Simulation summary

| crystal | symmetry | theory | remark | result |
|---|---|---|---|---|
| Tl4C2TeSe | R3m | DFT (PBEsol) | - | volume of the conventional unit cell (hexagonal axes) 1217 Å³; number of atoms in the cell 48; volume per atom 25.35 Å³ |
| Rb2Li2ZrS4 | C222 | HSE06 hybrid DFT | - | volume of the conventional unit cell 495.0 Å³; number of atoms in the cell 18 |
| Y2Sb | P4/nmm | PET-MAD-S 1.6 (machine-learned potential) | - | cell volume V (Z = 2) 171.0 Å³ |
| rock-salt SnSe | Fm-3m | DFT-LDA | - | unit-cell volume 209.0 Å³; number of atoms in the cell 8 |
| Pt2IrNiSi4 | Pm | BLYP | - | cell volume V 122.9 Å³; number of atoms in the cell 8 |
| CoZnO2 | P3m1 | rigid-ion Morse (force field) | not the ground state | unit cell volume 47.18 Å³; number of atoms in the cell 4; volume per atom 11.79 Å³ |
| NaCaAu2As2 | P-3m1 | r2SCAN meta-GGA | - | cell volume 137.1 Å³; number of formula units Z 1 |
| chalcopyrite zinc germanium phosphide | I-42d | DFT-LDA | - | conventional cell volume 312.0 Å³; number of atoms in the cell 16 |
| K2AuSb | Cmcm | PBEsol+D3(BJ) | - | cell volume 477.8 Å³; number of atoms in the cell 16 |
| Ba3Pt4In4 | Immm | r2SCAN meta-GGA | - | cell volume V 557.5 Å³; number of atoms in the cell 22; volume per atom 25.34 Å³ |
| LuAlSn | P-6m2 | r2SCAN meta-GGA | - | cell volume (Z = 1) 66.13 Å³; volume per atom 22.04 Å³ |
| VPd6In | P4/mmm | r2SCAN meta-GGA | - | volume of the unit cell (Z = 1) 121.8 Å³ |